At the r2SCAN level, the Cs-K-Bi compound Cs2KBi (space group No. 194) shows a D_calc of 3.99 g/cm3, a decomposition energy (negative if stable) of -8 meV per atom and an E_coh of 1.65 eV atom⁻¹.
At the r2SCAN+rVV10 with independent particles and HSE06's gap level, the barium beryllium sulfide BaBeS2 (space group No. 119) shows a high-frequency dielectric constant ε_∞ in the independent-particle approximation of 5.58, a polarization anisotropy of the absorption onset of 0.63 eV, a photovoltaic efficiency limit for an absorber thickness of 500 nm of 15.2 % and an α(589 nm) of 0.00 per μm.
According to PET-OMAD-S (machine-learned potential), fluorite-type platinum dialuminide (+1.5% biaxial strain in the (110) plane) (remark: without LO-TO splitting) has a maximum zone-center phonon frequency (no LO-TO splitting) of 291 cm⁻¹.
According to DD-r2SCANH with spin-orbit coupling, artroeite (PbAlO2H2F3) has a bandgap difference (lowest direct − fundamental, DD-r2SCANH) of 0.18 eV.
At the PET-OMat-S (machine-learned potential) level, Ga3BAs4 (space group No. 215) shows a mixing enthalpy with respect to F-43m GaAs and F-43m BAs of 108.7 meV per atom.
At the optB88-vdW level, a 2D form of P-copper tungsten sulfide (3 layers) shows a cleavage energy of 0.36 J m⁻².
At the GFN1-xTB (tight binding) level, InGaN2 (space group R3m) (+1% uniaxial strain along [0001], other dimensions held) shows an energy difference ΔE with respect to the unstrained lattice of 0.691 meV per atom and an applied uniaxial stress (σ > 0 for tension) of 1.481 GPa.
According to r2SCAN+rVV10, GeAs2Te4 (space group No. 166) has a volume of 27.5 Å³/atom.